Simulation summary

MnPt$_3$O$_8$ (space group P2/m)
functional: HSE06
atomic volume: 12.6 Å³/atom